{"formula": "PS", "sg": "C2/c", "xc": "PET-MAD-S 1.6+D3(BJ) (machine-learned potential)", "remark": "doubtful: it relaxed to a cell whose proportions differ from the given one's by over 8%", "unit-cell volume (Z = 16) [Å³]": 753.8}